rhombohedral NaSrCl3 in No. 148
functional: r2SCAN+rVV10
conventional cell volume (hexagonal axes): 848.4 Å³
number of atoms in the cell: 30
volume per atom: 28.28 Å³

trigonal MgHg2SSe2 in No. 156
functional: DFT (r2SCAN)
conventional cell volume (6 atoms): 131.5 Å³
volume per atom: 21.91 Å³

monoclinic Li2InMnSe4 in No. 10
functional: PET-OMat-S (machine-learned potential)
conventional cell volume (Z = 1): 165.2 Å³

Sr2Ga in C2/m
functional: r2SCAN+rVV10
conventional cell volume (12 atoms): 472.3 Å³
volume per atom: 39.36 Å³

orthorhombic KAgO2 in No. 63
functional: DFT (r2SCAN)
conventional cell volume (Z = 4): 298.3 Å³

Ni2Se in Cmcm
functional: r2SCAN+rVV10
conventional cell volume (Z = 4): 182.8 Å³

MgCd3SeTeS2 in Amm2
functional: DFT (LDA)
conventional cell volume: 421.3 Å³
number of formula units Z: 2
volume per atom: 26.33 Å³

In3Ti2N5 in P3
functional: DFT (r2SCAN)
conventional cell volume: 1083 Å³
number of atoms in the cell: 80
volume per atom: 13.54 Å³

Hf3Ti5Al4 in P-3m1
functional: DFT (r2SCAN)
conventional cell volume: 212.3 Å³
number of atoms in the cell: 12
volume per atom: 17.69 Å³

trigonal BaLaPd2Sb2 in No. 164
functional: DFT (r2SCAN)
conventional cell volume: 167.6 Å³
number of atoms in the cell: 6

orthorhombic Ti2VSi2Ge in No. 65
functional: DFT (r2SCAN)
conventional cell volume: 171.5 Å³
number of formula units Z: 2

tetragonal BaPrAlO4 in No. 107
functional: DFT (PBEsol)
conventional cell volume (14 atoms): 181.8 Å³

monoclinic K3BiPu2Te6 in No. 12
functional: r2SCAN+rVV10
conventional cell volume: 878.4 Å³
number of atoms in the cell: 24
volume per atom: 36.60 Å³

rhombohedral TaGe2Sb in No. 160
functional: DFT (r2SCAN)
conventional cell volume (hexagonal axes): 249.1 Å³
number of atoms in the cell: 12

BiSbSeTe2 in C2/m
functional: rVV10
conventional cell volume: 663.6 Å³
number of atoms in the cell: 20
volume per atom: 33.18 Å³

cubic CdAu5 in No. 216
functional: PET-OMat-S (machine-learned potential)
conventional cell volume: 473.7 Å³
number of formula units Z: 4
volume per atom: 19.74 Å³

AlB2-type CrB2 in No. 191
functional: SevenNet-l3i5 (machine-learned potential)
conventional cell volume (Z = 1): 23.00 Å³

LiHfRh4Ga2 in P4/mmm
functional: DFT (r2SCAN)
conventional cell volume: 112.2 Å³
number of formula units Z: 1

rhombohedral RbSnF3 in No. 160
functional: DFT (r2SCAN)
conventional cell volume (hexagonal axes, 15 atoms): 389.7 Å³

Ca3Sb2Te2S4 in R-3m
functional: r2SCAN+rVV10
conventional cell volume (hexagonal axes, Z = 3): 866.2 Å³

tetragonal PdNiCuAl in No. 119
functional: MACE-MPA-0 (machine-learned potential)
conventional cell volume (8 atoms): 103.4 Å³
volume per atom: 12.93 Å³

rhombohedral Mg4Ti3N6 in No. 146
functional: DFT (r2SCAN)
conventional cell volume (hexagonal axes): 414.6 Å³
number of formula units Z: 3

cubic HfNi4Ga3 in No. 229
functional: DFT (r2SCAN)
conventional cell volume (16 atoms): 208.0 Å³
volume per atom: 13.00 Å³

cubic Rh2TiGa in No. 225
functional: r2SCANh
conventional cell volume: 222.7 Å³
number of formula units Z: 4